Calculated properties

Calculations on Ag3SeAt (space group P21) with r²SCAN+rVV10 yield an electrons per atom (filled shells, Ag 4d) of 9.9, a band centre from the valence band top (filled shells, Ag 4d) of -3.93 eV, an electrons per atom (filled shells, Se 4p) of 4.8, a band centre from the valence band top (filled shells, Se 4p) of -3.04 eV, an electrons per atom (filled shells, At 6p) of 5.4 and a band centre from the valence band top (filled shells, At 6p) of -2.75 eV. With DFT-r2SCAN, we obtain for Ca2Pt6AlB (space group R-3m) an electrons per atom (filled shells, Pt 5d) of 9.1, a band centre from the Fermi level (filled shells, Pt 5d) of -3.15 eV, an electrons per atom (filled shells, Al 3p) of 2.4, a band centre from the Fermi level (filled shells, Al 3p) of -3.58 eV, an electrons per atom (filled shells, B 2p) of 2.7 and a band centre from the Fermi level (filled shells, B 2p) of -5.18 eV. With r²SCAN+U+rVV10, we obtain for RbFeCl4 (space group Pnma) an electrons per atom (filled shells, Rb 4p) of 6.0, a band centre from the valence band top (filled shells, Rb 4p) of -8.53 eV, an electrons per atom (filled shells, Fe 3d) of 5.8, a band centre from the valence band top (filled shells, Fe 3d) of -5.11 eV, an electrons per atom (filled shells, Cl 3p) of 5.6 and a band centre from the valence band top (filled shells, Cl 3p) of -1.33 eV. Calculations on C4 Ca3 Ni1 (space group C2/m, No. 12) with DFT-r2SCAN yield an electrons per atom (filled shells, Ni 3d) of 8.9, a band centre from the Fermi level (filled shells, Ni 3d) of -2.50 eV, an electrons per atom (filled shells, C 2p) of 3.5 and a band centre from the Fermi level (filled shells, C 2p) of -5.01 eV. With DFT-r2SCAN, we obtain for Ag4 Ba1 Sn1 (space group F-43m, No. 216) an electrons per atom (filled shells, Ba 5p) of 6.0, a band centre from the Fermi level (filled shells, Ba 5p) of -13.60 eV, an electrons per atom (filled shells, Ag 4d) of 9.9, a band centre from the Fermi level (filled shells, Ag 4d) of -4.72 eV, an electrons per atom (filled shells, Sn 5s) of 1.7 and a band centre from the Fermi level (filled shells, Sn 5s) of -6.84 eV. Calculations on YMg2Pd (space group Cmcm) with DFT-r2SCAN yield an electrons per atom (filled shells, Y 4d) of 2.4, a band centre from the Fermi level (filled shells, Y 4d) of -1.77 eV, an electrons per atom (filled shells, Pd 4d) of 9.5 and a band centre from the Fermi level (filled shells, Pd 4d) of -3.45 eV. Calculations on Ag1 Rb1 Se1 (space group P-6m2, No. 187) with r²SCAN+rVV10 yield an electrons per atom (filled shells, Rb 4p) of 6.0, a band centre from the valence band top (filled shells, Rb 4p) of -11.47 eV, an electrons per atom (filled shells, Ag 4d) of 9.8, a band centre from the valence band top (filled shells, Ag 4d) of -4.16 eV, an electrons per atom (filled shells, Se 4p) of 5.1 and a band centre from the valence band top (filled shells, Se 4p) of -2.44 eV. With r²SCAN+rVV10, we obtain for La3 Pa1 Rb4 Te8 (space group R-3m, No. 166) an electrons per atom (filled shells, Pa 5f) of 2.0, a band centre from the Fermi level (filled shells, Pa 5f) of -0.69 eV, an electrons per atom (filled shells, Te 5s) of 1.7, a band centre from the Fermi level (filled shells, Te 5s) of -11.57 eV, an electrons per atom (filled shells, Te 5p) of 4.7 and a band centre from the Fermi level (filled shells, Te 5p) of -3.22 eV. With r²SCAN+U, we obtain for O4 Pu1 Y1 (space group P4/mmm, No. 123) an electrons per atom (filled shells, O 2p) of 4.7 and a band centre from the valence band top (filled shells, O 2p) of -2.35 eV. With DFT-r2SCAN, we obtain for In1 Ir1 Rh1 Y1 (space group F-43m, No. 216) an electrons per atom (filled shells, Y 4d) of 2.2, a band centre from the Fermi level (filled shells, Y 4d) of -3.07 eV, an electrons per atom (filled shells, Rh 4d) of 8.4, a band centre from the Fermi level (filled shells, Rh 4d) of -2.46 eV, an electrons per atom (filled shells, Ir 5d) of 8.1 and a band centre from the Fermi level (filled shells, Ir 5d) of -2.59 eV. With DFT-r2SCAN, we obtain for Ga1 Ir4 Nb3 (space group P4/mmm, No. 123) an electrons per atom (filled shells, Nb 4d) of 4.1, a band centre from the Fermi level (filled shells, Nb 4d) of -2.75 eV, an electrons per atom (filled shells, Ir 5d) of 7.9, a band centre from the Fermi level (filled shells, Ir 5d) of -3.22 eV, an electrons per atom (filled shells, Ga 4s) of 1.0 and a band centre from the Fermi level (filled shells, Ga 4s) of -8.14 eV. Calculations on Rh4 Ti1 Zn3 (space group P4/mmm, No. 123) with DFT-r2SCAN yield an electrons per atom (filled shells, Ti 3d) of 2.7, a band centre from the Fermi level (filled shells, Ti 3d) of -2.56 eV, an electrons per atom (filled shells, Rh 4d) of 8.6, a band centre from the Fermi level (filled shells, Rh 4d) of -2.34 eV, an electrons per atom (filled shells, Zn 3d) of 10 and a band centre from the Fermi level (filled shells, Zn 3d) of -6.84 eV. With r²SCAN+rVV10, we obtain for Li2PaBr6 (space group P-31m) an electrons per atom (filled shells, Pa 6d) of 2.3, an electrons per atom (filled shells, Pa 5f) of 1.8, a band centre from the valence band top (filled shells, Pa 5f) of -1.31 eV, an electrons per atom (filled shells, Br 4p) of 5.4 and a band centre from the valence band top (filled shells, Br 4p) of -3.48 eV. With DFT-r2SCAN, we obtain for Mg1 Ni6 Sn6 (space group P6/mmm, No. 191) an electrons per atom (filled shells, Ni 3d) of 9.0, a band centre from the Fermi level (filled shells, Ni 3d) of -2.07 eV, an electrons per atom (filled shells, Sn 5s) of 1.5, a band centre from the Fermi level (filled shells, Sn 5s) of -8.07 eV, an electrons per atom (filled shells, Sn 5p) of 3.0 and a band centre from the Fermi level (filled shells, Sn 5p) of -4.10 eV. Calculations on Ag2BiV3S6 (space group P-62m) with DFT-r2SCAN yield an electrons per atom (filled shells, V 3d) of 3.9, a band centre from the Fermi level (filled shells, V 3d) of -2.44 eV, an electrons per atom (filled shells, S 3p) of 4.5 and a band centre from the Fermi level (filled shells, S 3p) of -3.84 eV. With DFT-r2SCAN, we obtain for Ba2 In4 Ir1 Rh1 (space group Amm2, No. 38) an electrons per atom (filled shells, In 5s) of 1.3, a band centre from the Fermi level (filled shells, In 5s) of -5.59 eV, an electrons per atom (filled shells, In 5p) of 2.2 and a band centre from the Fermi level (filled shells, In 5p) of -2.59 eV. With DFT-r2SCAN, we obtain for As1 O5 Rb1 Sn1 (space group Pna2_1, No. 33) an electrons per atom (filled shells, Rb 4p) of 6.0, a band centre from the valence band top (filled shells, Rb 4p) of -8.41 eV, an electrons per atom (filled shells, Sn 5s) of 0.7, a band centre from the valence band top (filled shells, Sn 5s) of -6.76 eV, an electrons per atom (filled shells, Sn 5p) of 0.9 and a band centre from the valence band top (filled shells, Sn 5p) of -4.09 eV. Calculations on La6NiGe2 (space group P-62m) with DFT-r2SCAN yield an electrons per atom (filled shells, Ge 4s) of 1.4, a band centre from the Fermi level (filled shells, Ge 4s) of -7.96 eV, an electrons per atom (filled shells, Ge 4p) of 2.9 and a band centre from the Fermi level (filled shells, Ge 4p) of -1.83 eV. Calculations on Fe1 Ga12 Ho4 (space group Im-3m, No. 229) with DFT-r2SCAN yield an electrons per atom (filled shells, Ho 5d) of 2.4, a band centre from the Fermi level (filled shells, Ho 5d) of -2.85 eV, an electrons per atom (filled shells, Fe 3d) of 6.8, a band centre from the Fermi level (filled shells, Fe 3d) of -2.69 eV, an electrons per atom (filled shells, Ga 4s) of 1.1 and a band centre from the Fermi level (filled shells, Ga 4s) of -6.43 eV. With DFT-r2SCAN, we obtain for B20 PdAl an electrons per atom (filled shells, Pd 4d) of 9.3, a band centre from the Fermi level (filled shells, Pd 4d) of -3.81 eV, an electrons per atom (filled shells, Al 3p) of 2.1 and a band centre from the Fermi level (filled shells, Al 3p) of -3.88 eV. Calculations on NiIr2F8 (space group C2/m) with r²SCAN+U yield an electrons per atom (filled shells, Ni 3d) of 8.1, a band centre from the valence band top (filled shells, Ni 3d) of -3.43 eV, an electrons per atom (filled shells, Ir 5d) of 6.7, a band centre from the valence band top (filled shells, Ir 5d) of -3.43 eV, an electrons per atom (filled shells, F 2p) of 5.6 and a band centre from the valence band top (filled shells, F 2p) of -4.72 eV. With r²SCAN+U, we obtain for Ag2 Cl6 Na1 Pu1 (space group R-3, No. 148) an electrons per atom (filled shells, Ag 4d) of 9.9, a band centre from the valence band top (filled shells, Ag 4d) of -2.04 eV, an electrons per atom (filled shells, Pu 6d) of 1.8, an electrons per atom (filled shells, Pu 5f) of 5.2, a band centre from the valence band top (filled shells, Pu 5f) of -0.64 eV and an electrons per atom (filled shells, Cl 3p) of 5.5. Calculations on BaMgMnTe3 (space group Cmcm) with r²SCAN+rVV10 yield an electrons per atom (filled shells, Ba 5p) of 6.0, a band centre from the valence band top (filled shells, Ba 5p) of -13.18 eV, an electrons per atom (filled shells, Mn 3d) of 5.5, a band centre from the valence band top (filled shells, Mn 3d) of -2.86 eV, an electrons per atom (filled shells, Te 5s) of 1.9 and a band centre from the valence band top (filled shells, Te 5s) of -10.38 eV. Calculations on Au2 Sn3 Sr3 (space group Cmcm, No. 63) with DFT-r2SCAN yield an electrons per atom (filled shells, Au 5d) of 9.7, a band centre from the Fermi level (filled shells, Au 5d) of -4.58 eV, an electrons per atom (filled shells, Sn 5s) of 1.7, a band centre from the Fermi level (filled shells, Sn 5s) of -7.12 eV, an electrons per atom (filled shells, Sn 5p) of 3.5 and a band centre from the Fermi level (filled shells, Sn 5p) of -1.97 eV. Calculations on Ga1 N1 Sb1 Sc4 (space group Cmcm, No. 63) with DFT-r2SCAN yield an electrons per atom (filled shells, Sc 3d) of 1.8, a band centre from the Fermi level (filled shells, Sc 3d) of -2.49 eV, an electrons per atom (filled shells, Ga 4s) of 1.3, a band centre from the Fermi level (filled shells, Ga 4s) of -6.45 eV, an electrons per atom (filled shells, Ga 4p) of 2.8 and a band centre from the Fermi level (filled shells, Ga 4p) of -1.68 eV. Calculations on Bi4 Ga1 Pd15 (space group P4/mmm, No. 123) with DFT-r2SCAN yield an electrons per atom (filled shells, Bi 6s) of 1.7, a band centre from the Fermi level (filled shells, Bi 6s) of -11.53 eV, an electrons per atom (filled shells, Bi 6p) of 2.9 and a band centre from the Fermi level (filled shells, Bi 6p) of -4.78 eV. With DFT-r2SCAN, we obtain for Co3 Mg1 Nb2 Sb3 (space group Cc, No. 9) an electrons per atom (filled shells, Sb 5p) of 3.8 and a band centre from the valence band top (filled shells, Sb 5p) of -3.61 eV. With DFT-r2SCAN, we obtain for SrNiIrAs2 (space group I-4m2) an electrons per atom (filled shells, Ni 3d) of 8.8, a band centre from the Fermi level (filled shells, Ni 3d) of -2.43 eV, an electrons per atom (filled shells, Ir 5d) of 8.0, a band centre from the Fermi level (filled shells, Ir 5d) of -3.55 eV, an electrons per atom (filled shells, As 4s) of 1.7 and a band centre from the Fermi level (filled shells, As 4s) of -12.02 eV. Calculations on C12H8O10P2W2 (space group P-1, No. 2) with r²SCAN+rVV10 yield an electrons per atom (filled shells, W 5d) of 5.2, a band centre from the valence band top (filled shells, W 5d) of -2.17 eV, an electrons per atom (filled shells, H 1s) of 0.7, a band centre from the valence band top (filled shells, H 1s) of -5.65 eV, an electrons per atom (filled shells, C 2p) of 2.4 and a band centre from the valence band top (filled shells, C 2p) of -5.65 eV. Calculations on Ti3SnO7 (space group P21/m) with DFT-r2SCAN yield an electrons per atom (filled shells, O 2p) of 4.9 and a band centre from the valence band top (filled shells, O 2p) of -3.74 eV. Calculations on Cr4Fe (space group C2/m) with DFT-r2SCAN yield an electrons per atom (filled shells, Cr 3d) of 5.1, a band centre from the Fermi level (filled shells, Cr 3d) of -2.83 eV, an electrons per atom (filled shells, Fe 3d) of 6.8 and a band centre from the Fermi level (filled shells, Fe 3d) of -2.74 eV. With DFT-r2SCAN, we obtain for Br1 N3 Pb1 (space group Pnma, No. 62) an electrons per atom (filled shells, Br 4p) of 5.4 and a band centre from the valence band top (filled shells, Br 4p) of -1.78 eV.